DFT results

1. tetragonal CoTi$_5$Sb$_2$ (space group I4/mcm, No. 140): r2SCAN bulk modulus 118 GPa
2. rhombohedral RhCsS$_2$ (space group R3m, No. 160): r2SCAN bulk modulus 69 GPa